{"formula": "NaInI2", "sg": "R3m", "xc": "r2SCAN+rVV10", "nearest-neighbour Na–I distance [Å]": 3.19, "nearest-neighbour In–I distance [Å]": 3.47}
{"formula": "SrCu2BS4", "sg": "I-42m", "xc": "r²SCAN", "nearest-neighbour B–S distance [Å]": 1.93, "nearest-neighbour Cu–S distance [Å]": 2.36, "nearest-neighbour Sr–S distance [Å]": 2.94}
{"formula": "Cs2BaCd2S4", "sg": "C2/m", "xc": "r2SCAN+rVV10", "nearest-neighbour Cd–S distance [Å]": 2.47, "nearest-neighbour Ba–S distance [Å]": 3.11, "nearest-neighbour Cs–S distance [Å]": 3.57}
{"formula": "double perovskite Mn2FeReO6", "xc": "r2SCAN+U", "nearest-neighbour Re–O distance [Å]": 1.91, "nearest-neighbour Fe–O distance [Å]": 2.02, "nearest-neighbour Mn–O distance [Å]": 2.10}
{"formula": "Ba3Pt2InO9", "sg": "P63/mmc", "xc": "r²SCAN", "nearest-neighbour Pt–O distance [Å]": 1.98, "nearest-neighbour In–O distance [Å]": 2.11, "nearest-neighbour Ba–O distance [Å]": 2.92}
{"formula": "CsLiPtCl6", "sg": "P312", "xc": "r2SCAN+rVV10", "nearest-neighbour Pt–Cl distance [Å]": 2.33, "nearest-neighbour Li–Cl distance [Å]": 2.52, "nearest-neighbour Cs–Cl distance [Å]": 3.41}
{"formula": "Ta6MoPt", "sg": "I4/mmm", "xc": "r²SCAN", "nearest-neighbour Ta–Mo distance [Å]": 2.80, "nearest-neighbour Ta–Pt distance [Å]": 2.80, "minimum Ta–Ta interatomic distance [Å]": 2.82}
{"formula": "CrRh9Pt2", "sg": "P4/mmm", "xc": "r²SCAN", "nearest-neighbour Cr–Rh distance [Å]": 2.66, "minimum Rh–Rh interatomic distance [Å]": 2.66, "nearest-neighbour Rh–Pt distance [Å]": 2.69}
{"formula": "Sb4S5Cl2", "sg": "Pnma", "xc": "r2SCAN+rVV10", "nearest-neighbour Sb–S distance [Å]": 2.46, "nearest-neighbour Sb–Cl distance [Å]": 2.57}
{"formula": "SrInGe", "sg": "C2/m", "xc": "r²SCAN", "nearest-neighbour In–Ge distance [Å]": 2.77, "nearest-neighbour Sr–Ge distance [Å]": 3.21}
{"formula": "CaHfPt", "sg": "P4/nmm", "xc": "r²SCAN", "nearest-neighbour Hf–Pt distance [Å]": 2.67, "nearest-neighbour Ca–Pt distance [Å]": 3.09}
{"formula": "Fr2Gd6N2Te7", "sg": "C2/m", "xc": "r2SCAN+rVV10", "nearest-neighbour Gd–N distance [Å]": 2.18, "nearest-neighbour Gd–Te distance [Å]": 3.05, "nearest-neighbour Fr–Te distance [Å]": 3.87}
{"formula": "SrEu(CN2)Cl2", "sg": "Cm", "xc": "r²SCAN", "nearest-neighbour C–N distance [Å]": 1.23, "nearest-neighbour Eu–N distance [Å]": 2.58, "nearest-neighbour Sr–N distance [Å]": 2.60, "nearest-neighbour Eu–Cl distance [Å]": 2.99}
{"formula": "Zn3(TeO3)2Cl2", "sg": "C2/m", "xc": "r2SCAN+rVV10", "nearest-neighbour Te–O distance [Å]": 1.85, "nearest-neighbour Zn–O distance [Å]": 1.99, "nearest-neighbour Zn–Cl distance [Å]": 2.38}
{"formula": "Sr5Ca3CoFe7O24", "sg": "Cm", "xc": "r2SCAN+U", "nearest-neighbour Fe–O distance [Å]": 1.87, "nearest-neighbour Co–O distance [Å]": 1.92, "nearest-neighbour Ca–O distance [Å]": 2.43, "nearest-neighbour Sr–O distance [Å]": 2.52}
{"formula": "TaCrMn4", "sg": "F-43m", "xc": "r²SCAN", "minimum Mn–Mn interatomic distance [Å]": 2.42, "nearest-neighbour Cr–Mn distance [Å]": 2.86, "nearest-neighbour Ta–Mn distance [Å]": 2.86}
{"formula": "Ba6PtAg", "sg": "P-31c", "xc": "r²SCAN", "nearest-neighbour Ba–Pt distance [Å]": 3.15, "nearest-neighbour Ba–Ag distance [Å]": 3.38}
{"formula": "CaMn2(P2O7)2", "sg": "P1", "xc": "r2SCAN+U", "nearest-neighbour P–O distance [Å]": 1.47, "nearest-neighbour Mn–O distance [Å]": 1.90, "nearest-neighbour Ca–O distance [Å]": 2.18}
{"formula": "Ti2Fe5GaB2", "sg": "P4/mbm", "xc": "r²SCAN", "nearest-neighbour Fe–B distance [Å]": 2.08, "nearest-neighbour Ti–B distance [Å]": 2.43, "nearest-neighbour Fe–Ga distance [Å]": 2.46}
{"formula": "scandium(III) telluride (Sc2Te3)", "sg": "P-1", "xc": "r2SCAN+rVV10", "nearest-neighbour Sc–Te distance [Å]": 2.88}
{"formula": "LaCuO2", "sg": "P63/mmc", "xc": "r²SCAN", "nearest-neighbour Cu–O distance [Å]": 1.79, "nearest-neighbour La–O distance [Å]": 2.45}
{"formula": "Rh2Ga9", "sg": "P21/c", "xc": "r²SCAN", "nearest-neighbour Rh–Ga distance [Å]": 2.43}
{"formula": "cesium uranyl nitrate (CsUO2(NO3)3)", "sg": "R-3c", "xc": "r²SCAN", "nearest-neighbour N–O distance [Å]": 1.21, "nearest-neighbour U–O distance [Å]": 1.77, "nearest-neighbour Cs–O distance [Å]": 3.11}
{"formula": "Ca2Ni4SbAs3", "sg": "P-4m2", "xc": "r²SCAN", "nearest-neighbour Ni–As distance [Å]": 2.33, "nearest-neighbour Ni–Sb distance [Å]": 2.48, "nearest-neighbour Ca–Ni distance [Å]": 3.10}
{"formula": "Co3Rh", "sg": "Pmmn", "xc": "r²SCAN", "minimum Co–Co interatomic distance [Å]": 2.47, "nearest-neighbour Co–Rh distance [Å]": 2.54}
{"formula": "MgPt5Te", "sg": "P4/mmm", "xc": "r²SCAN", "nearest-neighbour Pt–Te distance [Å]": 2.70, "nearest-neighbour Mg–Pt distance [Å]": 2.78, "minimum Pt–Pt interatomic distance [Å]": 2.78}
{"formula": "Ca3Cu2O5", "sg": "Immm", "xc": "r²SCAN", "nearest-neighbour Cu–O distance [Å]": 1.90, "nearest-neighbour Ca–O distance [Å]": 2.31}
{"formula": "CuC32N8Cl16", "sg": "C2/m", "xc": "r2SCAN+rVV10", "nearest-neighbour C–N distance [Å]": 1.32, "minimum C–C interatomic distance [Å]": 1.39, "nearest-neighbour C–Cl distance [Å]": 1.70, "nearest-neighbour Cu–N distance [Å]": 1.95}
{"formula": "calcium oxide (CaO)", "sg": "P63/mmc", "xc": "r²SCAN", "nearest-neighbour Ca–O distance [Å]": 2.39}
{"formula": "Cs3Na3MnCl8", "sg": "R-3m", "xc": "r2SCAN+U+rVV10", "nearest-neighbour Mn–Cl distance [Å]": 2.59, "nearest-neighbour Na–Cl distance [Å]": 2.80, "nearest-neighbour Cs–Cl distance [Å]": 3.38}
{"formula": "Hf2Co7", "sg": "Fmmm", "xc": "r²SCAN", "minimum Co–Co interatomic distance [Å]": 2.27, "nearest-neighbour Hf–Co distance [Å]": 2.68}
{"formula": "NdGa3(BO3)4", "sg": "R32", "xc": "r²SCAN", "nearest-neighbour B–O distance [Å]": 1.36, "nearest-neighbour Ga–O distance [Å]": 1.92, "nearest-neighbour Nd–O distance [Å]": 2.39}